Calculated properties

When PdNbTi (space group P4/nmm, #129) is calculated with DFT (r2SCAN), the cell volume (6 atoms) is 98.52 Å³. When Si3Ge4 (space group C2/m, #12) is calculated with DFT (PBEsol), the volume of the conventional unit cell (Z = 4) is 606.2 Å³ and the volume per atom is 21.65 Å³. When GeSi2C2Sn (space group P3m1, #156) is calculated with DFT (PBEsol), the conventional cell volume is 184.6 Å³ and the number of formula units Z is 2. When TaHfB2 (space group Pmmn, #59) is calculated with DFT (r2SCAN), the volume of the conventional unit cell (Z = 2) is 96.08 Å³.